DFT results

compound  symmetry  functional  result
B2 CoGa  Pm-3m  HISS  unit cell volume 22.39 Å³; number of formula units Z 1
Er2SiO5  P21/c  r2SCAN meta-GGA  volume of the unit cell 388.5 Å³; number of formula units Z 4